Calculated properties

calcium zinc oxysulfide (P6_3mc, no. 186), +1.5% strain along [11-20], no Poisson relaxation; DFT-LDA; energy relative to the unstrained cell 1.716 meV/atom; uniaxial stress, positive in tension 2.183 GPa
MnNi3Y4O12 (P-1, no. 2); r2SCAN+U; effective density of valence states at 300 K 3e+19 per cm³; distance to the next valence band of its spin 0.00 eV; distance to the valence top of the other spin 0.58 eV
CuAg3Se2 (R-3m, no. 166); r²SCAN; formation energy 0.0 eV/atom
ZrO2-terminated cubic perovskite-type BaZrO3(001)–V(110) interface; r2SCAN+rVV10; spacing 1.29 Å
Bi4Te3S3 (R3m, no. 160), Pb_Bi center; a hydrogen-like model (on r2SCAN+rVV10's band mass) (remark: a hydrogen-like estimate); defect's acceptor level by HSE06, above the valence-band top 0.01 eV; defect's deepest level by HSE06, from the nearer band edge 0.01 eV
beta-magnesium pyrophosphate, Li_Mg center, in the growth environment that most promotes this defect; r2SCAN with HSE06 band edges (remark: further charges may be stable); formation energy with Fermi level in mid gap -0.39 eV
K7Pt4(CN)16·6H2O (P-1); r2SCAN+rVV10; bulk modulus 23 GPa
Bi15Po2O16Cl15 (Cm, no. 8); HSE06+D3; magnetic moment 0.0 μB/atom
ThK2SeS2 (C2/m, no. 12), temp. 600 K; r2SCAN+rVV10; median free path (heat carriers) 9.8 nm; median speed (heat carriers) 1.9 km/s; median lifetime (heat carriers) 4.7 ps
LuAP (Imma, no. 74); HSE; volume 10 Å³/atom
Zr6Ni16Ge7 (Fm-3m); r²SCAN; interband ε2 (0.5 eV) 120; interband ε2 (0.75 eV) 57; interband ε2 (1 eV) 28; interband ε2 (1.25 eV) 23; interband ε2 (1.5 eV) 18; interband ε2 (2 eV) 23
Ti5CrRu6 (Immm); r2SCAN with spin–orbit coupling; magnetic anisotropy constant 0.28 MJ/m³; magnetic anisotropy energy 0.29 meV per magnetic atom; spin magnetisation 0.15 T
PdNiSr2O5 (Cmc2_1, no. 36); r2SCAN+U; field gradient Vzz (Ni) 7.99 ×10²¹ V/m²; field gradient's asymmetry (Ni) 0.37; quadrupole coupling size (Ni) 31.3 MHz; highest NQR line (Ni) 16.0 MHz
lanthanum aluminum zirconium oxynitride glass (Al/(La+Al+Zr) = 0.34, Zr/(La+Al+Zr) = 0.15, N/(N+O) = 0.16); r2SCAN+rVV10 (remark: a learned potential made the glass); Cahill-Pohl minimum thermal conductivity at 300 K 0.86 W/(m K); Cahill-Pohl minimum thermal conductivity at high temperature 0.96 W/(m K); longitudinal speed of sound 5.12 km/s; transverse speed of sound 2.66 km/s
Np2LiK3Te6 (C2/m, no. 12); r2SCAN+rVV10; calculated least direct gap 0.91 eV; calculated band gap with spin-orbit coupling 0.82 eV
Gd3NbO7 (Cmcm), (011) surface, ending in O over 2 O; r²SCAN; calculated gap at face 3.22 eV